First-principles data

| formula | symmetry | case | method | result | expt. |
|---|---|---|---|---|---|
| 1T-HfS2 | P-3m1 | - | r2SCAN+rVV10 | crystal density 6.00 g/cm^3; formation energy ΔEcp relative to the most competing phases -87 meV atom⁻¹; E_coh 6.09 eV atom⁻¹ | density 6.03 g/cm³ (hexagonal, theoretical density) |
| BaCoF6 (barium cobalt fluoride) | R-3m | - | r2SCAN+U | crystal density 4.75 g/cm^3; formation energy ΔEcp relative to the most competing phases -88 meV atom⁻¹ | - |
| TiBe2C2 (titanium beryllium carbide) | I4/mmm | - | r2SCAN meta-GGA | crystal density 4.01 g/cm^3; formation energy ΔEcp relative to the most competing phases 454 meV atom⁻¹; E_coh 5.61 eV atom⁻¹; density of states at the Fermi level 0.21 per eV per atom | - |
| Mn3NiH6 (manganese nickel hydride) | R-3m | - | r2SCAN meta-GGA | crystal density 5.35 g/cm^3; E_coh 2.87 eV atom⁻¹; density of states at the Fermi level 0.21 per eV per atom | - |
| NiMn4S5 | I4/m | - | r2SCAN+rVV10 | crystal density 4.46 g/cm^3; formation energy ΔEcp relative to the most competing phases 28 meV atom⁻¹; E_coh 4.37 eV atom⁻¹ | - |
| MnFeBO4 | Pnma | - | r2SCAN meta-GGA | crystal density 4.59 g/cm^3; formation energy ΔEcp relative to the most competing phases 27 meV atom⁻¹; E_coh 5.72 eV atom⁻¹; density of states at the Fermi level 0.10 per eV per atom | - |
| intermetallic Cs5Pd2Pb10 | Amm2 | spin-paired calculation | r2SCAN+rVV10 | crystal density 7.40 g/cm^3; E_coh 2.85 eV atom⁻¹; density of states at the Fermi level 0.421 per eV per atom | - |
| wurtzite CdS | P63mc | - | vdW-DF3-opt2 | crystal density 4.75 g/cm^3; formation energy ΔEcp relative to the most competing phases -339 meV atom⁻¹ | density 4.82 g/cm³ (300 K) |
| (CH5N)(C2N2S4) | P1 | - | r2SCAN+D4 | crystal density 1.54 g/cm^3 | - |
| K2PdSe2 | Immm | - | r2SCAN meta-GGA | crystal density 4.20 g/cm^3; formation energy ΔEcp relative to the most competing phases -54 meV atom⁻¹; E_coh 3.23 eV atom⁻¹ | - |
| TlTaBr6 (thallium tantalum bromide) | I-4 | - | vdW-DF-cx | crystal density 5.40 g/cm^3; formation energy ΔEcp relative to the most competing phases 20 meV atom⁻¹ | - |
| KYSe2 (potassium yttrium selenide) | P63/mmc | - | r2SCAN meta-GGA | crystal density 4.08 g/cm^3; formation energy ΔEcp relative to the most competing phases 6 meV atom⁻¹; E_coh 4.56 eV atom⁻¹ | - |
| CsBr3 (cesium bromide) | Pnma | - | r2SCAN+rVV10 | crystal density 4.08 g/cm^3; formation energy ΔEcp relative to the most competing phases -14 meV atom⁻¹; E_coh 2.41 eV atom⁻¹ | - |
| UV2O6 (uranium vanadium oxide) | P-1 | - | r2SCAN+U | crystal density 6.98 g/cm^3; formation energy ΔEcp relative to the most competing phases 5 meV atom⁻¹ | - |
| MgRhIn2 | Cmcm | - | r2SCAN meta-GGA | crystal density 7.39 g/cm^3; E_coh 3.39 eV atom⁻¹; density of states at the Fermi level 0.32 per eV per atom | - |
| K2HgO2 (potassium mercury oxide) | I4/mmm | - | DFT (PBE) | crystal density 4.59 g/cm^3; formation energy ΔEcp relative to the most competing phases -250 meV atom⁻¹; E_coh 2.72 eV atom⁻¹ | - |
| Nb2Re4BeC (niobium rhenium beryllium carbide) | Amm2 | spin-paired calculation | r2SCAN meta-GGA | crystal density 14.97 g/cm^3; E_coh 6.94 eV atom⁻¹; density of states at the Fermi level 0.35 per eV per atom | - |
| RbKCr2Se2 | P4mm | - | r2SCAN meta-GGA | crystal density 4.11 g/cm^3; formation energy ΔEcp relative to the most competing phases 192 meV atom⁻¹; E_coh 3.01 eV atom⁻¹; density of states at the Fermi level 0.05 per eV per atom | - |
| intermetallic IrInSn | F-43m | - | r2SCAN meta-GGA | crystal density 11.07 g/cm^3; E_coh 4.55 eV atom⁻¹; density of states at the Fermi level 0.50 per eV per atom | - |
| GdCrF6 (gadolinium chromium fluoride) | Fm-3m | - | r2SCAN+U | crystal density 3.83 g/cm^3; formation energy ΔEcp relative to the most competing phases 64 meV atom⁻¹ | - |
| NaLuO2 | R-3m | - | r2SCAN meta-GGA | crystal density 7.31 g/cm^3; formation energy ΔEcp relative to the most competing phases -141 meV atom⁻¹; E_coh 5.83 eV atom⁻¹ | - |
| orthorhombic perovskite FeTiO3 | - | - | r2SCAN+U | crystal density 4.97 g/cm^3; formation energy ΔEcp relative to the most competing phases 63 meV atom⁻¹ | FeTiO3 (ilmenite, R-3): density 4.7 g/cm³ |
| Cs3Zr2F11 (cesium zirconium fluoride) | I4/mmm | - | r2SCAN meta-GGA | crystal density 3.67 g/cm^3; E_coh 5.17 eV atom⁻¹ | - |
| CaMgSi (calcium magnesium silicide) | Pnma | - | r2SCAN meta-GGA | crystal density 2.25 g/cm^3; formation energy ΔEcp relative to the most competing phases -90 meV atom⁻¹; E_coh 3.33 eV atom⁻¹ | - |